{"compound": "cubic NbVWZr", "space_group": "F-43m", "method": "mBEEF", "unit cell volume (16 atoms) [Å³]": 266.8, "volume per atom [Å³]": 16.68}
{"compound": "rhombohedral BaO₂Tl₂", "space_group": "R-3m", "method": "r2SCAN+rVV10", "conventional cell volume (hexagonal axes) [Å³]": 333.6, "number of formula units Z": 3}
{"compound": "Au3Cd", "space_group": "I4/mmm", "method": "PBEsol", "unit cell volume [Å³]": 140.3, "number of formula units Z": 2}
{"compound": "cubic Ga₄NaSb₃Sn", "space_group": "P-43m", "method": "r2SCAN+rVV10", "unit cell volume [Å³]": 244.4, "number of formula units Z": 1}
{"compound": "ilmenite-type CuO₃V", "space_group": "R-3", "method": "SCAN", "unit cell volume (hexagonal axes, Z = 6) [Å³]": 295.0}
{"compound": "tetragonal CoLa₅Sn", "space_group": "P4/mmm", "method": "revTPSS", "unit cell volume (Z = 1) [Å³]": 199.5}
{"compound": "tetragonal Ge₂Hf₂Ru", "space_group": "P4/mbm", "method": "PET-OMat-S (machine-learned potential)", "unit cell volume (10 atoms) [Å³]": 173.1}
{"compound": "orthorhombic B₆Rh₈Sr₃", "space_group": "Fmmm", "method": "r2SCAN", "volume of the conventional unit cell [Å³]": 950.0, "number of formula units Z": 4, "volume per atom [Å³]": 13.97}
{"compound": "monoclinic CMo₂Nb₃", "space_group": "P2₁/m", "method": "r2SCAN", "unit-cell volume (72 atoms) [Å³]": 1086}
{"compound": "cubic AgF₆K₂Rh", "space_group": "Fm-3m", "method": "r2SCAN+D3(BJ)", "cell volume [Å³]": 627.2, "number of atoms in the cell": 40, "volume per atom [Å³]": 15.68}
{"compound": "orthorhombic Al₁₂La₁₁O₃₅", "space_group": "Amm2", "method": "r2SCAN", "unit cell volume [Å³]": 1302, "number of atoms in the cell": 116}
{"compound": "tetragonal AlInSb₂", "space_group": "P-4m2", "method": "PBEsol", "cell volume V [Å³]": 254.9, "number of formula units Z": 2}
{"compound": "monoclinic Ba₆Bi₂NSb", "space_group": "P2₁/c", "method": "r2SCAN+rVV10", "volume of the conventional unit cell [Å³]": 818.2, "number of atoms in the cell": 20}
{"compound": "monoclinic AlCu₂Pt", "space_group": "P2/m", "method": "EAM (force field)", "remark": "doubtful: it relaxed to a cell whose proportions differ from the given one's by over 8%", "unit cell volume (Z = 1) [Å³]": 52.38}
{"compound": "BaLa4Ti4O15", "space_group": "P3c1", "method": "HSE06", "cell volume [Å³]": 604.3, "number of formula units Z": 2}
{"compound": "rhombohedral Cd₄NiO₅", "space_group": "R-3m", "method": "r2SCAN+U", "volume of the conventional unit cell (hexagonal axes, Z = 3) [Å³]": 366.0}
{"compound": "orthorhombic AsBiFr₄Sb₄", "space_group": "Fmm2", "method": "PET-MAD-S 1.6 (machine-learned potential)", "conventional cell volume (Z = 4) [Å³]": 2072}
{"compound": "W2O3S3", "space_group": "Cmmm", "method": "CHGNet 0.3.0 (machine-learned potential)", "volume of the unit cell [Å³]": 321.8, "number of atoms in the cell": 16}
{"compound": "trigonal Br₂F₆Na₃Ta", "space_group": "P-3", "method": "r2SCAN+rVV10", "unit-cell volume [Å³]": 221.8, "number of formula units Z": 1, "volume per atom [Å³]": 18.48}
{"compound": "tetragonal CaF₄Sr", "space_group": "P4/mmm", "method": "WC", "unit cell volume [Å³]": 87.71, "number of formula units Z": 1}
{"compound": "B2 PtTi", "method": "PBEsol", "cell volume V (Z = 1) [Å³]": 31.03}
{"compound": "trigonal Al₂InP₃", "space_group": "P3m1", "method": "GFN1-xTB (tight binding)", "conventional cell volume (Z = 1) [Å³]": 138.6}
{"compound": "tetragonal BePt", "space_group": "P4/mmm", "method": "r2SCAN", "cell volume V (Z = 1) [Å³]": 22.74, "volume per atom [Å³]": 11.37}
{"compound": "orthorhombic Al₂AsIn₂N₃", "space_group": "Cmm2", "method": "LDA", "unit cell volume (Z = 2) [Å³]": 240.5}